Crystal & Space group & Theory & Unit cell volume (Z = 4) [Å³] & Volume per atom [Å³] \\
\hline
TiFeCoIn & F$\bar{4}$3m, cubic & AM05 & 211.5 & 13.22 \\